First-principles data

formula; space group; method; result
RbTlCuAuI4; C2; DFT-PBEsol; "unit-cell volume 593.0 Å³; number of atoms in the cell 16"
InBr; Cmcm; vdW-DF2; unit-cell volume (Z = 4) 306.2 Å³
PdCo2NiGe2; P3m1; SevenNet-0 (machine-learned potential); "unit-cell volume 76.62 Å³; number of formula units Z 1"
SrNiAl2; Cmcm; hybrid DFT (HSE06); "unit-cell volume 333.5 Å³; number of formula units Z 4"
anatase HfO2; I41/amd; MACE-MPA-0 (machine-learned potential); "unit-cell volume 171.0 Å³; number of atoms in the cell 12; volume per atom 14.25 Å³"
Al2B2N3Sb; Cm; DFT (LDA); "unit-cell volume 211.9 Å³; number of formula units Z 2"
γ-TiH; P42/mmc; TPSS; "unit-cell volume 39.21 Å³; number of formula units Z 2"
TiRhCu4; F-43m; PET-OMat-S (machine-learned potential); unit-cell volume (Z = 4) 308.5 Å³
GeS; I4/m; r2SCAN+rVV10; "unit-cell volume 364.6 Å³; number of atoms in the cell 16; volume per atom 22.79 Å³"
ordered Sc0.5Ga0.5N; Cm; DFT (LDA); unit-cell volume (24 atoms) 288.6 Å³
Zn3Cd5S8; Cm; MACE-MPA-0 (machine-learned potential); unit-cell volume (32 atoms) 762.4 Å³
HgHfN2; P3m1; PET-OMAD-S+D3(BJ) (machine-learned potential); unit-cell volume (Z = 1) 53.55 Å³